dysprosium copper sulfide DyCuS2 [Pnma, No. 62]
functional: DFT-HSE06
remark: 4f levels left out
calculated E_g: 2.59 eV

cristobalite-type BPO4, (112) facet, terminated by half a plane of O over 2 O and BP, from the bulk band edges
functional: DFT-r2SCAN
surface ionisation energy: 10.52 eV

LiRu2Ga3 intermetallic [Cmmm, No. 65]
functional: DFT-r2SCAN
ρ × λ (worst axis): 23.4 ×10⁻¹⁶ Ω m²

magnesium cadmium mercury telluride MgCd2HgTe4 [P-42m, No. 111], at 3 GPa
functional: SG4
atomic volume: 31.9 Å3/atom

Y5As4S [I4/m, No. 87]
functional: DFT-r2SCAN
minimum yttrium–arsenic bond distance d_min: 2.87 Å
minimum yttrium–sulfur bond distance d_min: 2.88 Å

CrSbO4 [I41md, No. 109]
functional: DFT-HSE06
max abs(m) in Cr atomic spheres: 2.44 μB

amorphous Si3N4, Ta on Si's site, mean over sites
functional: DFT-r2SCAN
remark: the same calculation in HSE06 failed its lab check in oxides; a learned potential made the glass
(+/0) defect level above the top of the valence band: 1.81 eV
(0/-) defect level above the top of the valence band: 1.76 eV
(+/-) defect level above the top of the valence band: 1.79 eV

bismuth indium oxide BiInO3 [R3c, No. 161]
functional: DFT-r2SCAN
average on-site harmonic force constant for bismuth: 183 N/m
average on-site harmonic force constant for indium: 257 N/m
average on-site harmonic force constant for oxygen: 149 N/m

lithium cerium sulfide LiCe3S6 [Cmc21, No. 36]
functional: DFT-r2SCAN
V_zz(Li): -0.052 ×10²¹ V/m²
EFG asymmetry (Li): 0.07
unsigned quadrupole coupling constant (QCC) of Li: 0.050 MHz
max. NQR freq. (Li): 0.025 MHz

cubic Lu2O3(100)/orthorhombic ScAlN2(010) [wurtzite (10-10)] heterointerface
functional: r2SCAN+rVV10 with HSE06 band edges
barrier height for holes going from Lu2O3 to ScAlN2: -1.17 eV
barrier height for electrons going from ScAlN2 to Lu2O3: 0.338 eV

Ir2PdGa intermetallic [P4/mmm, No. 123]
functional: DFT-r2SCAN
remark: without LO-TO splitting
highest optical phonon frequency at Γ: 235 1/cm

ordered MgTe0.75S0.25 [Pmn21, No. 31], conduction-band electrons
functional: r2SCAN+SOC
thermopower at 900 K for a doping level of 1e+18 cm⁻³: -464 μV K⁻¹
thermopower at 900 K for a doping level of 1e+19 cm⁻³: -273 μV K⁻¹
thermopower at 900 K for a doping level of 1e+20 cm⁻³: -135 μV K⁻¹

silver mercury chloride Ag4HgCl7 [P-1, No. 2]
functional: r2SCAN+rVV10
elastic stiffness C45: -0.1 GPa
elastic stiffness C46: -0.3 GPa
elastic stiffness C56: -0.4 GPa

thallium barium neptunium oxide Tl2BaNp3O12 [C2/m, No. 12]
functional: r2SCAN+U
calculated lowest direct bandgap: 1.30 eV
calculated SOC-corrected band gap: 0.90 eV

Cd2Si2PAs3 [P1, No. 1]
functional: DFT-HSE06
calculated E_g: 1.75 eV

Y4GeSiS2 [I-4m2, No. 119]
functional: DFT-r2SCAN
bare intraband plasma frequency ħω_p: 2.02 eV
energy of the lowest-lying plasmon: 16.50 eV
α_s (opaque sample): 60 %
daylight transmittance of a 10 nm film: 43 %
hyperbolic window width: 0.00 eV
mean imaginary dielectric constant ε₂ due to interband transitions at wavelengths of 800 to 2500 nm: 16

LiMg2Cu3 intermetallic [P63/mmc, No. 194]
functional: DFT-r2SCAN
B_0: 76 GPa

LaMoN3 [C2/c]
functional: DFT-HSE06
calculated lowest direct bandgap: 3.12 eV
calculated SOC-corrected band gap: 3.09 eV

Cu2O3H3Cl [P21/m, No. 11]
functional: r2SCAN+U+rVV10
V_zz(Cl): 3.21 ×10²¹ V/m²
EFG asymmetry (Cl): 0.53
unsigned quadrupole coupling constant (QCC) of Cl: 6.34 MHz
max. NQR freq. (Cl): 3.31 MHz

C13H15Cl2NO2 [P-1, No. 2]
functional: r2SCAN+rVV10
convex hull distance ΔE_hull: 182 meV atom⁻¹
cohesive energy of the solid: 4.75 eV/atom
ρ: 1.46 g/cm3

Co2Ru5 [C2/m]
functional: DFT-r2SCAN
formation enthalpy: 0.02 eV/atom

trirutile-type Ta2MgO6, Va_Ta defect
functional: r2SCAN with HSE06 band edges
number of unpaired electrons (q = 0): 1
number of unpaired electrons (q = -4): 1
number of unpaired electrons (q = -5): 0.00

C26H18N4Ni [Cmc21, No. 36], at 4 GPa
functional: optB88-vdW
calculated E_g: 1.16 eV

gadolinium iron carbide GdFeC2 [Amm2, No. 38]
functional: DFT-r2SCAN
n(Gd 5d) per atom summed over filled states: 2.0
Gd 5d-band center vs. E_F (occupied states): -3.54 eV
n(Gd 4f) per atom summed over filled states: 7.1
Gd 4f-band center vs. E_F (occupied states): -5.01 eV
n(Fe 3d) per atom summed over filled states: 6.6
Fe 3d-band center vs. E_F (occupied states): -2.61 eV

Nb3Mo2Mn intermetallic [Cmmm, No. 65]
functional: DFT-r2SCAN
formation enthalpy: -0.05 eV/atom

nickel rhodium antimonide Ni2RhSb [I-4m2, No. 119]
functional: DFT-r2SCAN
imaginary dielectric function ε_2 (interband only) at 3 eV: 9.4
imaginary dielectric function ε_2 (interband only) at 5 eV: 8.0

HfTiZnGa intermetallic [I-4m2, No. 119]
functional: DFT-PBEsol
(ρλ)_avg over directions: 12.72 10⁻¹⁶ Ω m²
ρλ figure of merit for basal-plane transport: 10.02 10⁻¹⁶ Ω m²
c-axis resistivity–mean free path product: 27.63 10⁻¹⁶ Ω m²
ν (Hill average): 0.307
longitudinal acoustic velocity (polycrystalline average): 4.631 km s⁻¹
aggregate shear-wave velocity V_S: 2.443 km s⁻¹

Sc7Ti [P-6m2]
functional: DFT-r2SCAN
B_0: 60 GPa

Sc4AgIn2Ga [R-3m]
functional: DFT-r2SCAN
remark: metallic, and in good metals electrons carry most of the heat
B/G ratio: 2.86
longitudinal wave velocity: 4.46 km s⁻¹
sound velocity v_T (shear mode): 2.18 km s⁻¹
average sound velocity: 2.45 km s⁻¹
Debye temperature: 265 K
lower limit of lattice thermal conductivity: 0.65 W/mK

amorphous indium tin tungsten oxide (In0.68Sn0.26W0.06O1.72)
functional: r2SCAN+rVV10
remark: a learned potential made the glass; this method failed its lab check; its conductivities tend to be low
κ_AF(100 K): 0.426 W/mK
κ_AF(150 K): 0.560 W/mK
κ_AF(200 K): 0.653 W/mK
κ_AF(250 K): 0.718 W/mK
κ_AF(400 K): 0.817 W/mK
κ_AF(500 K): 0.846 W/mK

C12H15N5O3 [P-1, No. 2]
functional: r2SCAN+rVV10
mean atoms-in-molecules (AIM) charge on C: 0.67 e
mean atoms-in-molecules (AIM) charge on H: 0.13 e
mean atoms-in-molecules (AIM) charge on O: -1.24 e
mean atoms-in-molecules (AIM) charge on N: -1.26 e

chromium cobalt arsenide Cr3CoAs4 [P2/m, No. 10]
functional: DFT-r2SCAN
remark: metallic, and in good metals electrons carry most of the heat
B/G ratio: 1.78
longitudinal wave velocity: 5.37 km s⁻¹
sound velocity v_T (shear mode): 3.05 km s⁻¹
average sound velocity: 3.39 km s⁻¹
Debye temperature: 401 K
lower limit of lattice thermal conductivity: 1.0 W/mK